Computed values

formula & space group & system & method & remark & result \\
\hline
hexagonal BaPdP & P6̄m2 & neutral Va_P, 24-atom supercell & rev-vdW-DF2 & doubtful & electronic DOS in a window of about ±0.4 eV centered on the Fermi energy 0.450 states/eV per atom \\
tetragonal Hf₄CO & I4₁md & - & r²SCAN+rVV10 & - & electronic DOS in a window of about ±0.4 eV centered on the Fermi energy 0.380 states/eV per atom \\
Ca4RuO6 & R-3c & -2.4% uniaxial strain along [0001], other dimensions held & DFT (PBEsol) & - & electronic DOS in a window of about ±0.4 eV centered on the Fermi energy 0.272 states/eV per atom; DOS spin polarization near E_F -71.50 %; maximum atom-resolved spin moment 1.341 μ_B; strain energy per atom 6.532 meV atom⁻¹; longitudinal stress in uniaxial tension (+) or compression (−) -6.812 GPa \\
orthorhombic TiMoGe & Pnma & -1% uniaxial deformation along [010] & DFT (PBEsol) & - & electronic DOS in a window of about ±0.4 eV centered on the Fermi energy 0.550 states/eV per atom; strain energy per atom 0.863 meV atom⁻¹; longitudinal stress in uniaxial tension (+) or compression (−) -1.699 GPa \\
hexagonal WAl₅ & P6₃22 & - & DFT (r2SCAN) & - & electronic DOS in a window of about ±0.4 eV centered on the Fermi energy 0.173 states/eV per atom \\
trigonal Ta₂Nb₂W₇Mo & P3m1 & neutral Va_W (next to 4 Ta and 4 W), 36-atom supercell & rMS-RPBEl & - & electronic DOS in a window of about ±0.4 eV centered on the Fermi energy 0.579 states/eV per atom \\
trigonal W₂Mo₅CrN₈ & P3m1 & P_N (site 2 of 8), with 3.12% phosphorus & DFT (r2SCAN) & - & electronic DOS in a window of about ±0.4 eV centered on the Fermi energy 0.448 states/eV per atom \\
Pt5AgSi & P4/mmm & - & DFT-LDA & - & electronic DOS in a window of about ±0.4 eV centered on the Fermi energy 0.734 states/eV per atom \\
tetragonal Ba₄ZnCd & P4/mmm & superlattice, 1/1 stacking & DFT (r2SCAN) & - & electronic DOS in a window of about ±0.4 eV centered on the Fermi energy 0.940 states/eV per atom \\
rhombohedral La₃Y₅S₈ & R3̄m & Te_S (next to 2 La and 4 Y), 1 of 16 replaced & DFT (PBEsol) & - & electronic DOS in a window of about ±0.4 eV centered on the Fermi energy 0.481 states/eV per atom \\
tetragonal VCoAs & P4/nmm & - & N12 & - & electronic DOS in a window of about ±0.4 eV centered on the Fermi energy 1.083 states/eV per atom; stiffness matrix element C11 194.3 GPa; stiffness matrix element C12 194.9 GPa; stiffness matrix element C13 141.1 GPa; stiffness matrix element C33 373.9 GPa; stiffness matrix element C44 -89.38 GPa \\
hexagonal ZrCuGa & P6̄m2 & - & hybrid DFT (HSE06) & - & electronic DOS in a window of about ±0.4 eV centered on the Fermi energy 0.295 states/eV per atom \\